| compound | symmetry | case | method | remark | result |
|---|---|---|---|---|---|
| triclinic Al11O15N | P1 | Al antisite on the N site | r2SCAN with HSE06 band edges | - | transition level below conduction band (+4/+3) 1.73 eV; transition level above valence band (+3/+1) 4.92 eV; transition level below conduction band (+3/+1) 1.03 eV; transition level above valence band (+1/0) 5.15 eV; transition level below conduction band (+1/0) 0.80 eV |
| tetragonal TbPO4 (terbium orthophosphate) | I4_1/amd | C replacing O | r2SCAN with HSE06 band edges | further charges may be stable; 4f levels left out | transition level below conduction band (+4/+2) 6.50 eV; transition level above valence band (+2/+1) 1.60 eV; transition level below conduction band (+2/+1) 6.28 eV; transition level above valence band (+1/0) 2.34 eV; transition level below conduction band (+1/0) 5.54 eV |